First-principles data

According to EAM (force field), Ti₈Co₃Ni in C2/m has a cell volume (Z = 2) of 369.1 Å³ and a volume per atom of 15.38 Å³.
At the PET-OMAD-S (machine-learned potential) level, Na3LiGa4C4 in P-6m2 shows a unit cell volume (12 atoms) of 175.5 Å³ and a volume per atom of 14.62 Å³.
According to LAK, AgCuPdSn in Pmn2₁ has a unit cell volume (Z = 2) of 141.1 Å³ and a volume per atom of 17.64 Å³.
At the PET-OMAD-S (machine-learned potential) level, WGeSi in C2/m shows a conventional cell volume of 169.8 Å³, a number of formula units Z of 4 and a volume per atom of 14.15 Å³.
According to r2SCAN+rVV10, (O₂)Al₂F₇ in P1̄ has a unit cell volume (22 atoms) of 242.7 Å³.
At the WC level, rutile HfO₂ shows a volume of the conventional unit cell (Z = 2) of 75.07 Å³.
According to AM05, Zn₂GeO₄ in I4̄2m has a cell volume of 184.7 Å³ and a number of formula units Z of 2.
At the r²SCAN level, La₅IrAu₂ in Pbam shows a unit cell volume (16 atoms) of 482.1 Å³.
At the r2SCAN+D4 level, Hf₂SiS₆ in P3̄1m shows a cell volume V of 196.6 Å³ and a number of atoms in the cell of 9.
At the TM level, TaW2Mo in Immm shows a unit cell volume of 129.7 Å³ and a number of atoms in the cell of 8.
According to EAM (force field), TiAu₆Ag in C2/m has a volume of the unit cell of 274.5 Å³, a number of formula units Z of 2 and a volume per atom of 17.16 Å³.
At the r²SCAN level, RbAgCuVS₄ in Ama2 shows a unit-cell volume of 796.5 Å³ and a number of atoms in the cell of 32.